Calculated properties

With r²SCAN+U, we obtain for BaMn3O6 (C2/m) a barium 5d density of states at the Fermi energy per eV per barium atom of 0.004, a manganese 3d density of states at the Fermi energy per eV per manganese atom of 0.20 and an oxygen 2p density of states at the Fermi energy per eV per oxygen atom of 0.10.
With r2SCAN, we obtain for Mn₆FeRu (Cmmm) a manganese 3d density of states at the Fermi energy per eV per manganese atom of 0.28, an iron 3d density of states at the Fermi energy per eV per iron atom of 0.29 and a ruthenium 4d density of states at the Fermi energy per eV per ruthenium atom of 0.19.
With r2SCAN, we obtain for La₃NiAg (C2/m) a lanthanum 5d density of states at the Fermi energy per eV per lanthanum atom of 1.17, a lanthanum 4f density of states at the Fermi energy per eV per lanthanum atom of 0.11, a nickel 3d density of states at the Fermi energy per eV per nickel atom of 0.30 and a silver 4d density of states at the Fermi energy per eV per silver atom of 0.070.
With r2SCAN, we obtain for Ca₂Pd₄P₃ (I4̄m2) a calcium 3d density of states at the Fermi energy per eV per calcium atom of 0.17, a palladium 4d density of states at the Fermi energy per eV per palladium atom of 0.30 and a phosphorus 3p density of states at the Fermi energy per eV per phosphorus atom of 0.40.
Calculations on Mg₃Cu₄Zn₂ (C2/m) with r2SCAN yield a copper 3d density of states at the Fermi energy per eV per copper atom of 0.085 and a zinc 3d density of states at the Fermi energy per eV per zinc atom of 0.007.
With r2SCAN, we obtain for Ta₅Mo₄Au (P4/mmm) a tantalum 5d density of states at the Fermi energy per eV per tantalum atom of 0.80, a molybdenum 4d density of states at the Fermi energy per eV per molybdenum atom of 0.66 and a gold 5d density of states at the Fermi energy per eV per gold atom of 0.35.
Calculations on La₈GaGe₂ (C2/m) with r2SCAN yield a lanthanum 5d density of states at the Fermi energy per eV per lanthanum atom of 0.89, a lanthanum 4f density of states at the Fermi energy per eV per lanthanum atom of 0.11, a gallium 4s density of states at the Fermi energy per eV per gallium atom of 0.018, a gallium 4p density of states at the Fermi energy per eV per gallium atom of 0.33, a germanium 4s density of states at the Fermi energy per eV per germanium atom of 0.026 and a germanium 4p density of states at the Fermi energy per eV per germanium atom of 0.22.
Calculations on Y₃Mg₃Rh₂Ag (P6̄2m) with r2SCAN yield an yttrium 4d density of states at the Fermi energy per eV per yttrium atom of 1.01, a rhodium 4d density of states at the Fermi energy per eV per rhodium atom of 0.32 and a silver 4d density of states at the Fermi energy per eV per silver atom of 0.045.